DFT results

* NbSc<sub>2</sub>KO<sub>6</sub> (space group C2/m): HSE06 density ρ 4.197 g cm⁻³, avg. NN distance r<sub>NN</sub> 2.028 Å, lattice parameter a 12.16 Å, cell parameter along the b axis 5.357 Å, lattice parameter c 8.099 Å, ∠(a, c) of the conventional cell 107.6 degrees
* BiScO3 (space group Pnma): r2SCAN ε<sub>s</sub> 39.7
* HfZr2Pt4Sb4 (space group I-42m): HSE06 with spin–orbit coupling S (undoped, τ ∝ 1/DOS, 600 K) -831 uV/K, S (undoped, τ ∝ 1/DOS, 900 K) -544 uV/K
* TlAgSc2Te4 (space group Cmcm), (021) surface: r2SCAN surface energy σ 0.24 J m⁻²
* Al<sub>4</sub>HfY (space group F-43m): r2SCAN DOS at E<sub>F</sub> 0.27 per eV per atom
* h-BN (space group P63/mmc), N on B's site next to interstitial H: PBE0 E<sub>b</sub> for N<sub>B</sub><sup>×</sup> + H<sub>i</sub><sup>•</sup> ⇌ (N<sub>B</sub>-H<sub>i</sub>)<sup>•</sup> (isolated defects minus complex) 1.40 eV, E<sub>b</sub> for N<sub>B</sub><sup>×</sup> + H<sub>i</sub><sup>×</sup> ⇌ (N<sub>B</sub>-H<sub>i</sub>)<sup>×</sup> (isolated defects minus complex) 2.54 eV
* film of CdSnAs<sub>2</sub>(101) on ZnSnAs<sub>2</sub>(101), fit 2: r2SCAN+rVV10 (remark: not checked against measurements) valence band offset E<sub>v</sub>(CdSnAs<sub>2</sub>) − E<sub>v</sub>(ZnSnAs<sub>2</sub>) -0.07 eV, conduction band offset E<sub>c</sub>(CdSnAs<sub>2</sub>) − E<sub>c</sub>(ZnSnAs<sub>2</sub>) -0.35 eV
* ZrS (space group P4/nmm): G₀W₀@r2SCAN inelastic lifetime τ of 2 eV electrons in the G0W0 approximation 4.4 fs, electron λ<sub>inel</sub> (2 eV, G₀W₀) 2.1 nm, electron λ<sub>inel</sub> (5 eV, G₀W₀) 0.7 nm, G0W0 hole lifetime at 2 eV 3.0 fs, hot-hole inelastic mean free path λ<sub>h</sub> at 2 eV from one-shot GW 1.4 nm
* SnMnS<sub>4</sub> (space group P2/m): HSE06 (remark: doubtful) theoretical band gap E<sub>g</sub> 0.43 eV
* C18H17ClFNOS (space group P21): r2SCAN+rVV10 mean Bader effective charge Q<sub>B</sub> of C 0.11 e, mean Bader effective charge Q<sub>B</sub> of H 0.08 e, mean Bader effective charge Q<sub>B</sub> of O -1.23 e, mean Bader effective charge Q<sub>B</sub> of N -1.24 e, mean Bader effective charge Q<sub>B</sub> of S 0.00 e, mean Bader effective charge Q<sub>B</sub> of Cl -0.23 e
* Pd<sub>4</sub>Zr<sub>3</sub>Si<sub>4</sub> (space group Immm): MACE-MPA-0 (machine-learned potential) lowest zone-center optical phonon frequency (negative if imaginary) 82.21 cm^-1
* Ca2In2S5, sheet, two layers, parallel, S over S: HSE06+D3 theoretical band gap E<sub>g</sub> 1.86 eV
* Bi<sub>2</sub>Sn (space group R-3m): r2SCAN+rVV10 magnetization M 0.00 μB per atom
* BiZn<sub>3</sub> (space group P-1): r2SCAN+rVV10 density ρ 8.46 g cm⁻³, formation energy with respect to competing phases 15 meV atom⁻¹, cohesive energy per atom 1.88 eV per atom, electronic DOS g(E<sub>F</sub>) 0.21 per eV per atom
* Rh<sub>5</sub>NiMg<sub>4</sub> (space group P4/mmm): r2SCAN magnetic polarization J 0.20 T, spin polarization at the Fermi level -27 %
* HfEr<sub>2</sub>Rb<sub>2</sub>Te<sub>6</sub> (space group C2/m): r2SCAN+rVV10 (remark: 4f levels left out) theoretical band gap E<sub>g</sub> 1.09 eV